Computed values

FeHfMgSc (P4mm)
functional: r2SCAN
ΔE_f: -0.03 eV per atom

LaAm3N4 (Cmmm)
functional: r2SCAN
ΔE_f: -1.33 eV per atom